Calculated properties

crystal  symmetry  case  method  remark  result
BaAg2Si2  I4/mmm  -  HSE12s+SOC  -  computed band gap Eg 0.0 eV
CaB2C2  Pnnm, #58  -  r²SCAN  -  computed band gap Eg 0.2 eV
CuBi2CsBr8  P-1, #2  -  r2SCAN+rVV10  -  single-layer electron affinity 4.36 eV; geometric thickness of one layer (without vdW radii) 4.26 angstrom; basal spacing of the crystal 6.14 angstrom; shortest interlayer contact 3.74 angstrom
CuLa3O6  P2/m, #10  at 600 K  r²SCAN  -  lattice contribution to the thermal conductivity along a within one grain of size 100 nm 2.5 W/m-K; lattice thermal conductivity κL of an individual 100 nm crystallite along the b axis 2.7 W/m-K; c-axis lattice thermal conductivity of a single 100 nm grain 2.3 W/m-K
Al2ZnCu4Sc  P4/mmm, #123  -  r²SCAN  -  mean atomic volume 14 Å³/atom
SrAl2O4  P21  holes  r2SCAN + SOC  The holes are so heavy that they may hop rather than move in bands, which the calculation assumes  Seebeck coefficient (1e+18 cm⁻³ doping, 900 K) 834 μV K⁻¹; Seebeck coefficient (1e+19 cm⁻³ doping, 900 K) 635 μV K⁻¹; Seebeck coefficient (1e+20 cm⁻³ doping, 900 K) 437 μV K⁻¹; Seebeck coefficient (1e+21 cm⁻³ doping, 900 K) 243 μV K⁻¹
Cd2ZnS3  Imm2  interstitial H  r2SCAN with HSE06 band edges  -  charge-state transition level (1+/1-) referenced to the VBM 2.06 eV; charge-state transition level (1+/1-) under the CBM 0.31 eV
WCdLiF8  I-4, #82  -  r2SCAN+U  -  conduction-band effective mass parallel to the ab plane 4.9 m_e
Al2Ag4MgCa  R-3m, #166  -  r²SCAN  -  formation energy from the elements -0.2 eV per atom
interface between Ta3Au and AlN(10-10)  -  -  r²SCAN  -  interface energy E_int 2.20 J m-2
PdNb2S6  C2/m  +2.4% biaxial strain in the (010) plane  r2SCAN+D3(BJ)  -  mean atomic volume 20 Å³/atom
Zn3Cd2Se5  R3m, #160  -  r²SCAN  -  lowest ω_opt(Γ) (< 0 if imaginary) 26.37 cm^-1